Calculated properties

Cu1 In2 Li1 Te4 (space group I-4)
functional: r2SCAN+rVV10
total spin moment: 0.00 μB per formula unit